Ti2VCN2 in P3m1 by r2SCAN+rVV10 => volume of the unit cell 55.76 Å³, number of atoms in the cell 6